Simulation summary

Task: estimate the N12 result for AgPt$_{4}$Sr$_{2}$P$_{3}$ in P-4m2.
Answer: cell volume 181.6 Å³ and number of atoms in the cell 10

Q: What does PBEsol give for AgAu$_{7}$PtPd$_{2}$ in Cm?
A: The cell volume (22 atoms) is 362.2 Å³.

Q: What does PBEsol give for β-Ga2O3 in C2/m?
A: The cell volume (20 atoms) is 211.6 Å³.

Task: estimate the PBEsol result for LaZn2HgSi in I4mm.
Answer: cell volume (10 atoms) 197.3 Å³

Q: What does r²SCAN give for Al$_{3}$NiMgLu in Cmcm?
A: The cell volume is 419.3 Å³ and the number of formula units Z is 4.

Task: estimate the LDA result for CoCrCl$_{6}$ in R3.
Answer: cell volume (hexagonal axes) 444.2 Å³, number of formula units Z 3 and volume per atom 18.51 Å³

Task: estimate the r²SCAN result for RhZnSi$_{2}$ in P4/nmm.
Answer: cell volume 116.1 Å³ and number of atoms in the cell 8

Task: estimate the PBE result for V$_{4}$Mn$_{3}$MgO$_{12}$ in Im-3.
Answer: cell volume 405.4 Å³ and number of atoms in the cell 40